{"formula": "Sr3O2I2", "sg": "Pnma", "xc": "r2SCAN meta-GGA", "mass density [g cm⁻³]": 3.97, "formation energy ΔEcp relative to the most competing phases [meV atom⁻¹]": 68, "cohesive energy per atom [eV per atom]": 4.44}
{"formula": "ilmenite-type ZnTiO3", "sg": "R-3", "xc": "r2SCAN meta-GGA", "mass density [g cm⁻³]": 5.20, "formation energy ΔEcp relative to the most competing phases [meV atom⁻¹]": 9, "cohesive energy per atom [eV per atom]": 5.59, "experimental value": "density = 5.12 g/cm³ (298 K)"}